r2SCAN+rVV10 shifted to the HSE06 gap predicts that C20H8F6O6 [P-1, #2] has a refractive index at 589 nm (at 36° from c) of 1.50, a refractive index at 589 nm (at 27° from b) of 1.69 and a refractive index at 589 nm (at 50° from a) of 2.05. r²SCAN gives KCuCO3 [Cmce, #64] an energy of formation of -1.5 eV/atom. HSE06 predicts that ZnMnAl4Se8 (zinc manganese aluminum selenide) [C2, #5] has a theoretical least direct gap of 3.22 eV. PBEsol gives zircon-type GdVO4 a net moment of 1.2 μB/atom. r²SCAN gives RhTe [P63/mmc] a unscreened plasma energy of free electrons of 5.71 eV, a least unscreened plasma energy over polarisations of 5.19 eV, a lowest plasmon of 6.98 eV, a plasmonic quality −ε1/ε2 at 633 nm of 0.47, a sunlight absorbed by an opaque piece of 35 % and a daylight through a 10 nm film of 35 %. r2SCAN+U+rVV10 shifted to the HSE06 gap predicts that RbCrI3 [C2/c] has a theoretical onset above band gap of 0.08 eV, an onset of direct absorption at 10 per μm of 3.62 eV, a direct absorption at 589 nm of 0.00 per μm and an efficiency of an ideal solar cell 0.5 μm thick by direct absorption of 8.9 %. HSE06 + spin-orbit coupling gives valence-band holes in Re4Si7 (rhenium silicide) [Cm, #8] a highest power factor over relaxation time (with a coefficient of at least 100 microvolt per K, 300 K) of 6.2 ×10¹⁰ W/(m K² s). r²SCAN gives PdPtZn6 [Fmmm] a plasma frequency of 7.46 eV, a rms Fermi velocity of 10.6 ×10⁵ m/s, a resistivity times mean free path of 9.86 ×10⁻¹⁶ Ω m², a lowest plasma frequency of 6.52 eV, a highest plasma frequency of 8.19 eV and a resistivity times mean free path along best axis of 8.64 ×10⁻¹⁶ Ω m².